We ran r2SCAN meta-GGA on Zn9Cu2Zr3 (space group Immm, no. 71) and found that its interband ε2 (0.5 eV) is 77, its interband ε2 (0.75 eV) is 46, its interband ε2 (1 eV) is 37, its interband ε2 (1.25 eV) is 30, its interband ε2 (1.5 eV) is 23 and its interband ε2 (2 eV) is 17.
Experimentally, unstrained B (beta-rhombohedral, R-3m) has an electronic permittivity of 8.4 (polycrystal, short-wavelength side of the 21 um absorption band). Experimentally, unstrained B (phase not stated) has a refractive index of 3.2 (at 1000 nm). We ran DFT (PBEsol) on α-B (space group R-3m) (+1.5% uniaxial strain along [11-20]) and found that its lowest optical phonon at the zone centre (negative if imaginary) is 488.1 cm⁻¹, its mean electronic relative permittivity is 9.503 and its long-wavelength refractive index (mean over directions) is 3.083.
When Ta2TiZnBa4O12 (space group P4/mmm, no. 123) is calculated with r²SCAN shifted to the HSE06 gap, the refractive index at long wavelengths is 2.14, the electronic permittivity is 4.59, the refractive index at 589 nm is 2.20, the birefringence at long wavelengths is 0.007, the birefringence at 589 nm is 0.008 and the Abbe number is 25.
We ran r2SCAN meta-GGA on the Si0.5Ge0.5/Si(111) heterojunction with Mg on an interfacial Ge or Si site (0.65×10¹⁴ per cm²) (remark: the alloy is an ordered stand-in) and found that its segregation energy (from the interior of Si) is -0.49 eV and its segregation energy (from the interior of Si0.5Ge0.5) is 0.07 eV.
When ordered In0.5Ga0.5Sb0.75As0.25 (space group C2, no. 5) is calculated with r2SCAN meta-GGA, the density is 5.570 g/cm³, the mean distance to the nearest neighbour is 2.598 Å, the lattice constant a is 13.83 Å, the lattice constant b is 6.244 Å, the lattice constant c is 6.241 Å and the β of the conventional cell is 116.5 °.
When La6Sb2PTe3 (space group C2/m, no. 12) is calculated with r²SCAN+rVV10, the states at the Fermi level is 0.41 per eV per atom.
We ran HSE06 hybrid DFT on ordered Mg0.5Hg0.5SeO4 (space group C2/m, no. 12) and found that its calculated least direct gap is 4.09 eV, its calculated band gap with spin-orbit coupling is 3.72 eV and its calculated least direct gap with spin-orbit coupling is 4.09 eV.
When a Sb_{S} center in AlZn2CuS4 (space group Pc, no. 7) is calculated with the study of a defect (r²SCAN, against HSE06's band edges), the defect's formation energy in mid-gap, under the growth that favours it is 1.95 eV.